## Rh(001) coating on BeO(10−10)
r²SCAN+rVV10 results
separation between the metal and substrate slabs: 2.23 Å

## Ir(111) coating on HfGeO4(001)
r²SCAN+rVV10 results
separation between the metal and substrate slabs: 2.02 Å

## Ag(111) coating on Mo2C(101)
r²SCAN+rVV10 results
separation between the metal and substrate slabs: 2.05 Å

## Cu3Au(111) coating on AlF3(10−10)
r²SCAN+rVV10 results
separation between the metal and substrate slabs: 2.42 Å